At the PET-OMAD-S (machine-learned potential) level, Cu2CdSnTe2S2 (Fmm2) shows a cell volume V of 794.0 Å³, a number of formula units Z of 4 and a volume per atom of 24.81 Å³.
According to r2SCAN, Pd4PtAg3 (Pm) has a cell volume V of 125.8 Å³ and a number of formula units Z of 1.